Simulation summary

Task: estimate the r²SCAN result for AgAuSn2 in P21/m, No. 11.
Answer: ΔEf 0.02 eV per atom

Task: estimate the r²SCAN result for TiRuSi in Pnma, No. 62.
Answer: stiffness matrix element C55 99.5 GPa and stiffness matrix element C66 97.9 GPa

Task: estimate the r²SCAN result for largely disordered Tl3Mg/ZrO2, with 7 interfacial O atoms per nm² (remark: a learned potential made the glass; this method failed its lab check).
Answer: Φm,eff 4.816 eV

Q: What does HSE06 give for Cs3BiO4 in Imm2, No. 44?
A: The calculated minimum direct band gap is 3.64 eV, the calculated E_gap with SO coupling is 3.63 eV and the calculated smallest same-k valence-to-conduction gap with SOC is 3.63 eV.

Q: What does TASK give for a neutral Pd-on-Ag antisite in PtPdAgAl in P4mm, No. 99 (32-atom supercell)?
A: The near-Fermi-level density of states (DOS, window half-width ≈ 0.4 eV) is 0.258 states/eV per atom.

Q: What does r²SCAN+rVV10 give for C14H28N4O18S2V2 in P-1, No. 2?
A: The largest sphere-integrated spin magnetisation is 0.69 μ_B.

Q: What does HSE06 give for Na2SrCaSb2 in P-4m2 (4 + 4 superlattice)?
A: The hole conductivity effective mass (directional harmonic mean) is 3.238 mₑ.

Task: estimate the TPSS result for CuGaC4N4 in P-43m, No. 215.
Answer: calculated direct gap Eg,dir 3.299 eV

Q: What does r²SCAN give for EuC2 in I4/mmm, No. 139?
A: The K0 is 58 GPa.

Task: estimate the r²SCAN+U+rVV10 result for PbFe7(SO4)8(OH)7·H2O in P1, No. 1.
Answer: ΔEf -1.50 eV per atom

Q: What does r²SCAN give for SrMgNi2In4 in Amm2, No. 38?
A: The volume per atom is 21.1 Å^3/atom.

Task: estimate the r²SCAN+rVV10 result for BaCaInN in Cmcm, No. 63.
Answer: rigidity modulus 22.2 GPa, Young's modulus 55.8 GPa, Poisson's ratio ν 0.26, calculated density 4.81 g/cm³, bulk modulus of elasticity 36.6 GPa and universal anisotropy index A^U 0.85